Calculated properties

Crystal; Symmetry; Case; Theory; Remark; Result
kotoite-type cadmium orthoborate; -; conduction electrons; HSE06+SOC; -; "S (600 K, doping 1e+18 cm⁻³) -461 uV/K; S (600 K, doping 1e+19 cm⁻³) -267 uV/K; S (600 K, doping 1e+20 cm⁻³) -101 uV/K"
NaBaIrH6; F-43m; electrons; HSE06+SOC; -; "S (600 K, doping 1e+18 cm⁻³) -630 uV/K; S (600 K, doping 1e+19 cm⁻³) -432 uV/K; S (600 K, doping 1e+20 cm⁻³) -239 uV/K; S (600 K, doping 1e+21 cm⁻³) -84 uV/K"
CdCl2-type cadmium(II) bromide; R3̄m, #166; conduction electrons; r2SCAN+SOC; -; "S (600 K, doping 1e+18 cm⁻³) -426 uV/K; S (600 K, doping 1e+19 cm⁻³) -234 uV/K; S (600 K, doping 1e+20 cm⁻³) -84 uV/K"
HgAg₂GeTe₂Se₂; Fmm2, #42; p-type carriers; r2SCAN+SOC; The undoped crystal's own electrons and holes change the coefficient by 10 μV/K or more up to 10¹⁹ per cm³ at 300 K, up to 10²⁰ at 600 K and up to 10²⁰ at 900 K, and the second set's often at heavier doping and lower temperature too. Those values, of which some even have their sign reversed, hang on the overlap, and on giving electrons and holes the same relaxation time. r2SCAN can close a real gap. HSE06 gives these bands a gap of 0.20 eV; "S (600 K, doping 1e+18 cm⁻³) -40 uV/K; S (600 K, doping 1e+19 cm⁻³) 6 uV/K; S (600 K, doping 1e+20 cm⁻³) 189 uV/K; S (600 K, doping 1e+21 cm⁻³) 97 uV/K"
Ca₅Si₃; I4/mcm, #140; p-type carriers; r2SCAN+SOC; The undoped crystal's own electrons and holes change the coefficient by 10 μV/K or more up to 10²¹ per cm³ at 300 K, up to 10²¹ at 600 K and up to 10²¹ at 900 K, and the second set's often at heavier doping and lower temperature too. Those values, of which some even have their sign reversed, hang on the overlap, and on giving electrons and holes the same relaxation time. r2SCAN can close a real gap. HSE06 gives these bands no gap; "S (600 K, doping 1e+18 cm⁻³) -18 uV/K; S (600 K, doping 1e+19 cm⁻³) -17 uV/K; S (600 K, doping 1e+20 cm⁻³) -10 uV/K; S (600 K, doping 1e+21 cm⁻³) 46 uV/K"
NiAs-type magnesium telluride; P6₃/mmc, #194; conduction electrons; r2SCAN+SOC; -; "S (600 K, doping 1e+18 cm⁻³) -488 uV/K; S (600 K, doping 1e+19 cm⁻³) -293 uV/K; S (600 K, doping 1e+20 cm⁻³) -120 uV/K"
La₃WO₉B; P6₃, #173; conduction electrons; HSE06+SOC; -; "S (600 K, doping 1e+18 cm⁻³) -728 uV/K; S (600 K, doping 1e+19 cm⁻³) -530 uV/K; S (600 K, doping 1e+20 cm⁻³) -332 uV/K; S (600 K, doping 1e+21 cm⁻³) -136 uV/K"
lithium cadmium borate (LiCdBO₃); P1̄, #2; p-type carriers; r2SCAN+SOC; -; "S (600 K, doping 1e+18 cm⁻³) 826 uV/K; S (600 K, doping 1e+19 cm⁻³) 627 uV/K; S (600 K, doping 1e+20 cm⁻³) 429 uV/K; S (600 K, doping 1e+21 cm⁻³) 230 uV/K"
BaMg2Pb2; P4/nmm; holes; HSE06+SOC; -; "S (600 K, doping 1e+18 cm⁻³) -38 uV/K; S (600 K, doping 1e+19 cm⁻³) -38 uV/K; S (600 K, doping 1e+20 cm⁻³) -43 uV/K; S (600 K, doping 1e+21 cm⁻³) -57 uV/K"
monoclinic metaboric acid (HBO₂); -; conduction electrons; r2SCAN+SOC; -; "S (600 K, doping 1e+18 cm⁻³) -514 uV/K; S (600 K, doping 1e+19 cm⁻³) -318 uV/K; S (600 K, doping 1e+20 cm⁻³) -142 uV/K; S (600 K, doping 1e+21 cm⁻³) -61 uV/K"
Al₅C₃N; P6₃/mmc, #194; conduction electrons; r2SCAN+SOC; -; "S (600 K, doping 1e+18 cm⁻³) -570 uV/K; S (600 K, doping 1e+19 cm⁻³) -373 uV/K; S (600 K, doping 1e+20 cm⁻³) -188 uV/K; S (600 K, doping 1e+21 cm⁻³) -54 uV/K"
Sn₂ZnBeAs₄; I4̄2m, #121; conduction electrons; r2SCAN+SOC; The undoped crystal's own electrons and holes change the coefficient by 10 μV/K or more up to 10¹⁸ per cm³ at 600 K and up to 10¹⁹ at 900 K, and the second set's often at heavier doping and lower temperature too. Those values hang on the gap, and on giving electrons and holes the same relaxation time. r2SCAN usually makes a gap too narrow. HSE06 gives these bands a gap of 0.73 eV; "S (600 K, doping 1e+18 cm⁻³) -368 uV/K; S (600 K, doping 1e+19 cm⁻³) -219 uV/K; S (600 K, doping 1e+20 cm⁻³) -92 uV/K"